{"formula": "AgAlP2S6", "sg": "C2", "xc": "r2SCAN+rVV10", "atomic volume [Å^3/atom]": 20.3}